DFT results

- orthorhombic Pb$_6$S$_5$Se (space group No. 47), neutral Se on the S site (site 1 of 3), 24-atom supercell: r2SCAN+rVV10 calculated largest energy gap near the Fermi level 0.558 eV, calculated energy gap between occupied and unoccupied states 0.558 eV
- monoclinic AgLaBaS$_3$ (space group No. 11): HSE calculated largest energy gap near the Fermi level 2.377 eV, calculated energy gap between occupied and unoccupied states 2.377 eV